DFT results

TiSe2Br2 (C2/m) was studied in PET-OMAD-S+D3(BJ) (machine-learned potential), where its volume of the unit cell (Z = 4) equals 450.0 Å³.
HfO2 (P42/nmc) was studied in PBE, where its unit-cell volume (Z = 2) equals 67.34 Å³ and its volume per atom equals 11.22 Å³.
rhombohedral Ba₁₅Zr₄Ti₁₂SnO₄₈ (No. 160) was studied in HSE06, where its volume of the unit cell (hexagonal axes) equals 3214 Å³, its number of formula units Z equals 3 and its volume per atom equals 13.39 Å³.
Within SCAN, scheelite-type CaMoO4 (I41/a) is found to have a unit-cell volume (24 atoms) of 307.9 Å³.
Within r²SCAN, Ca2InN (Cmcm) is found to have a volume of the unit cell of 351.7 Å³ and a number of atoms in the cell of 16.
rhombohedral Ti₃Ga₂ (No. 166) was studied in PBEsol, where its unit cell volume (hexagonal axes, 15 atoms) equals 233.8 Å³ and its volume per atom equals 15.59 Å³.
Ti2Ni3Cu3 (Pmm2) was studied in revTPSS, where its cell volume V (Z = 1) equals 94.64 Å³.
trigonal Na₂InScS₄ (No. 164) was studied in HSE06, where its cell volume V (Z = 1) equals 166.5 Å³ and its volume per atom equals 20.81 Å³.
Within PBEsol, Gd3Te2F4 (I4/mmm) is found to have a unit cell volume (Z = 2) of 341.2 Å³.
orthorhombic DyScRu₄Si₂C₂ (No. 38) was studied in r²SCAN, where its volume of the conventional unit cell (Z = 6) equals 851.4 Å³.
Within r2SCAN+rVV10, Ge3Te2Se (P3m1) is found to have a unit cell volume of 153.7 Å³, a number of formula units Z of 1 and a volume per atom of 25.62 Å³.
Within r²SCAN, orthorhombic V₃RhPt₄ (No. 38) is found to have a unit-cell volume (Z = 2) of 226.3 Å³.